Calculated properties

Formula; Space group; Case; Functional; Result
junction between AlAs0.4375P0.5625 and GaP on GaP(001); -; -; HSE06+SOC; "electron barrier from the first layer into the second 0.580 eV; hole barrier from the first layer into the second -0.234 eV; computed first layer's gap 1.872 eV; computed second layer's gap 2.218 eV"
monoclinic Rb2ZnCdOSe2; Cm; -; r2SCAN meta-GGA; energy of formation -1.23 eV/atom
monoclinic SrMg3Pt; P21/m; -; r2SCAN meta-GGA; "width of hyperbolic range 0.00 eV; mean interband ε2 from 800 to 2500 nm 43"
hexagonal Rh4Co5Ni; P-6m2; uniaxially strained by +3% along [11-20], zero transverse strain; BEEF-vdW; "density of states within about 0.2 eV of the Fermi level 1.302 states/eV per atom; spin polarisation near the Fermi level -14.73 %; largest spin moment on one atom 1.815 μB"